First-principles data

rhombohedral Ir<sub>2</sub>Te<sub>3</sub> [R-3c] / DFT (r2SCAN) / formation energy relative to the convex hull: 55 meV atom⁻¹ / E<sub>coh</sub>: 4.47 eV/atom / density of states at the Fermi level: 0.05 per eV per atom / Sommerfeld constant without mass enhancement: 0.65 mJ/(mol K²) / calculated density: 10.93 g/cm³ / formation enthalpy with spin-orbit coupling: -0.232 eV/atom
orthorhombic TiZnInGa [Pmmm] / DFT (r2SCAN) / formation energy relative to the convex hull: 86 meV atom⁻¹ / E<sub>coh</sub>: 3.11 eV/atom / density of states at the Fermi level: 0.29 per eV per atom / Sommerfeld constant without mass enhancement: 2.76 mJ/(mol K²) / calculated density: 7.40 g/cm³
orthorhombic La<sub>4</sub>GaNTe [Cmcm] / r²SCAN+rVV10 / formation energy relative to the convex hull: 105 meV atom⁻¹ / E<sub>coh</sub>: 5.02 eV/atom / density of states at the Fermi level: 0.70 per eV per atom / Sommerfeld constant without mass enhancement: 11.48 mJ/(mol K²) / calculated density: 6.43 g/cm³ / formation enthalpy with spin-orbit coupling: -1.124 eV/atom
CaAu3Ga3 [P21/m] / DFT (r2SCAN) / formation energy relative to the convex hull: 38 meV atom⁻¹ / E<sub>coh</sub>: 3.44 eV/atom / density of states at the Fermi level: 0.36 per eV per atom / Sommerfeld constant without mass enhancement: 5.88 mJ/(mol K²) / calculated density: 10.35 g/cm³ / formation enthalpy with spin-orbit coupling: -0.477 eV/atom